Calculated properties

Task: estimate the r²SCAN result for Sn4Sr4O11 (space group Pm).
Answer: nearest neighbours (Sn–O) 2.02 Å and nearest neighbours (Sr–O) 2.52 Å

Q: What does r²SCAN give for BiAu2Pd (space group P4/mmm)?
A: The nearest neighbours (Au–Au) is 2.68 Å and the nearest neighbours (Pd–Bi) is 2.85 Å.